DFT results

crystal & space group & theory & result \\
\hline
monoclinic La$_6$BiSb$_2$Se$_3$ & C2/m & r²SCAN+rVV10 & occupied Bi 6p band centre relative to E$_F$ -2.24 eV; number of electrons in occupied 5s states per Sb atom 1.5; occupied Sb 5s band centre relative to E$_F$ -9.21 eV; number of electrons in occupied 5p states per Sb atom 3.7; occupied Sb 5p band centre relative to E$_F$ -2.38 eV; number of electrons in occupied 4p states per Se atom 4.5 \\
monoclinic CaPdNpSe$_3$ & P2$_1$/m & r2SCAN meta-GGA & occupied Se 4p band centre relative to E$_F$ -2.92 eV \\
CsTlPbBi2 & I-4m2 & r²SCAN+rVV10 & occupied Bi 6p band centre relative to E$_F$ -2.36 eV \\
NaCePdSe3 & P21/m & r²SCAN+rVV10 & occupied Se 4p band centre relative to E$_F$ -2.65 eV \\